Calculations on hexagonal Ca1 O1 S1 Zn1 [P6$_{3}$mc] with DFT (r2SCAN) yield a mean longitudinal polar phonon of 51 meV.
With r2SCAN+rVV10 and r2SCAN, we obtain for tetragonal As1 Ba2 Ca2 O1 Sb1 [I4mm] a mean longitudinal polar phonon of 26 meV.
Calculations on LaSeF [P-6m2] with DFT (r2SCAN) yield a mean longitudinal polar phonon of 32 meV.
Calculations on CdZnO2 [Pmn21] with DFT (r2SCAN) yield a mean longitudinal polar phonon of 59 meV.